Compound; Space group; Method; Result
TiSnO3; R-3; DFT-HSE06; "unit cell volume (hexagonal axes) 513.0 Å³; number of atoms in the cell 30"
Cr1 In2 Te6; P-1, #2; r²SCAN+rVV10; "unit cell volume 1077 Å³; number of formula units Z 4; volume per atom 29.93 Å³"
silver tetrachlorogallate (AgGaCl4); P-42c, #112; DFT-HSE06; "unit cell volume 395.0 Å³; number of atoms in the cell 12"
C2 Hf1 Sc2; Immm, #71; AM05; "unit cell volume 149.3 Å³; number of formula units Z 2"
Ba1 Ca4 O5; C2/m, #12; DFT-PBEsol; "unit cell volume 299.7 Å³; number of formula units Z 2"
4H-germanium; P6_3/mmc, #194; DFT (LDA); "unit cell volume 181.5 Å³; number of atoms in the cell 8"
BaGa2Si2O8; C2/c; PBE0; "unit cell volume 1545 Å³; number of atoms in the cell 104; volume per atom 14.86 Å³"
Rb2InH5; I4mm; WC; "unit cell volume 313.2 Å³; number of atoms in the cell 16"
Bi1 Cu2 Sc1 Se4; I-42m, #121; MS2; "unit cell volume 410.6 Å³; number of atoms in the cell 16"
B6 Cs1 O12 Ta1; R-3, #148; r²SCAN+rVV10; unit cell volume (hexagonal axes, 60 atoms) 729.6 Å³
SnS; F-43m; DFT-PBEsol; "unit cell volume 263.4 Å³; number of formula units Z 4"
Ba1 Bi2 Mg4 Sn1; R-3m, #166; DFT-HSE06; "unit cell volume (hexagonal axes) 744.0 Å³; number of formula units Z 3"
F1 In1 S2 Sr1; Pmmn, #59; r²SCAN+rVV10; "unit cell volume 217.5 Å³; number of atoms in the cell 10; volume per atom 21.75 Å³"
Fe4 O11 Sr4; P4/mmm, #123; r²SCAN+U; "unit cell volume 233.1 Å³; number of atoms in the cell 19; volume per atom 12.27 Å³"
Mo1 Ru2 W1; Pmmm, #47; HISS; "unit cell volume 57.26 Å³; number of formula units Z 1"
normal spinel magnesium orthostannate; Fd-3m, #227; DFT-PBEsol; "unit cell volume 631.7 Å³; number of atoms in the cell 56"